Calculated properties

GGA-PBE predicts that Co2PtPd in Cmmm has a cell volume (8 atoms) of 107.1 Å³.
GGA-PBE gives GdN in Fm$\bar{3}$m a conventional cell volume (Z = 4) of 123.8 Å³.
r²SCAN gives Cr$_2$NiIn in R$\bar{3}$m a conventional cell volume (hexagonal axes) of 1759 Å³ and a number of formula units Z of 30.
SevenNet-l3i5 (machine-learned potential) predicts that tetragonal SiS$_2$ has a conventional cell volume of 279.7 Å³ and a number of atoms in the cell of 12.
r²SCAN predicts that MgTi$_2$Rh$_2$Sn$_2$ in I$\bar{4}$2d has a unit cell volume (28 atoms) of 492.5 Å³.
r2SCAN+rVV10 gives AlSbO$_3$ in R3m a volume of the conventional unit cell (hexagonal axes) of 169.0 Å³ and a number of formula units Z of 3.
GGA-PBEsol predicts that SrCa$_5$O$_6$ in C2/m has a unit cell volume of 338.2 Å³ and a number of formula units Z of 2.
HSEsol+SOC predicts that AsTe$_2$ in P$\bar{3}$m1 has a volume of the conventional unit cell of 80.20 Å³ and a number of atoms in the cell of 3.
GGA-PBEsol predicts that W$_2$HfVN$_4$ in R3m has a cell volume V (hexagonal axes) of 243.2 Å³ and a number of atoms in the cell of 24.
r²SCAN gives spinel Ni2CoO4 in Fd-3m a unit cell volume (Z = 8) of 537.0 Å³ and a volume per atom of 9.590 Å³.
r2SCAN+U predicts that LaMnO4 in I41/amd has a cell volume (Z = 4) of 358.1 Å³.
r2SCAN+D3(BJ)-ATM gives Ti3IrSi4 in Pm a volume of the conventional unit cell (8 atoms) of 113.4 Å³.
r²SCAN predicts that ThRhSi in P6$_3$/mmc has a unit cell volume (Z = 2) of 124.3 Å³.
r²SCAN predicts that rock-salt RbF in Fm-3m has a unit cell volume (Z = 4) of 179.0 Å³.
GGA-PBEsol gives VNbO$_4$ in I$\bar{4}$m2 a cell volume V (12 atoms) of 143.7 Å³ and a volume per atom of 11.98 Å³.
r²SCAN predicts that Li$_2$Ru$_4$RhIr in P3m1 has a cell volume of 108.5 Å³, a number of atoms in the cell of 8 and a volume per atom of 13.56 Å³.
MACE-MPA-0 (machine-learned potential) gives Sc$_2$Rh$_4$ZnAgB in I4mm a unit cell volume of 267.9 Å³ and a number of formula units Z of 2.
GGA-PBEsol predicts that InGa$_2$N$_3$ in I$\bar{4}$m2 has a volume of the conventional unit cell (12 atoms) of 151.7 Å³.
r2SCAN+rVV10 gives Pb$_2$CdO$_2$I$_2$ in C2/m a unit-cell volume (Z = 2) of 355.6 Å³ and a volume per atom of 25.40 Å³.
PW91 predicts that Ti$_3$Cu$_2$Al in Pmmn has a conventional cell volume (12 atoms) of 181.3 Å³.
r2SCAN+D3(BJ)-ATM predicts that SrBiO$_3$ in R$\bar{3}$ has a unit-cell volume (hexagonal axes, 30 atoms) of 466.4 Å³.
r²SCAN gives MgZnO$_2$ in C2/m a cell volume (8 atoms) of 76.04 Å³.
r2SCAN+rVV10 predicts that MgCd2ZnSe4 in I-42m has a unit cell volume of 419.4 Å³ and a number of formula units Z of 2.
MS1 gives Rh$_3$CuAl$_4$ in P4/mmm a conventional cell volume of 104.9 Å³, a number of atoms in the cell of 8 and a volume per atom of 13.12 Å³.